Compound	Space group	Method	Result
K3CuGeSi3	No. 31	DFT-r2SCAN	unit cell volume 453.4 Å³; number of atoms in the cell 16; volume per atom 28.34 Å³
lanthanum palladium silicide LaPd3Si2	No. 191	DFT-r2SCAN	conventional cell volume 106.5 Å³; number of formula units Z 1
Ti2NbZn3 intermetallic	No. 123	r2SCAN+SOC	conventional cell volume 92.44 Å³; number of formula units Z 1
KYSiS4	No. 4	DFT-r2SCAN	cell volume V (14 atoms) 347.8 Å³
Sr3GeO	Pnma	DFT-r2SCAN	unit cell volume 518.0 Å³; number of formula units Z 4
As (arsenic)	No. 194	r2SCAN+D4	unit-cell volume 119.9 Å³; number of atoms in the cell 4
ThZnAsN	P4/nmm	DFT-r2SCAN	unit cell volume 151.6 Å³; number of atoms in the cell 8
rubidium gold carbide RbAuC2	No. 123	PBEsol+D3	unit cell volume 99.99 Å³; number of formula units Z 1; volume per atom 25.00 Å³
barium cobalt nitride Ba2Co3N2	No. 64	DFT-r2SCAN	volume of the unit cell 549.4 Å³; number of formula units Z 4
zirconium niobium fluoride ZrNbF6	No. 225	SevenNet-l3i5 (machine-learned potential)	unit-cell volume (32 atoms) 610.0 Å³
Li2TlICl2	No. 121	DFT-r2SCAN	unit cell volume (24 atoms) 646.9 Å³; volume per atom 26.95 Å³
hafnium niobium boride Hf2NbB6	No. 191	DFT-r2SCAN	cell volume (9 atoms) 86.68 Å³; volume per atom 9.632 Å³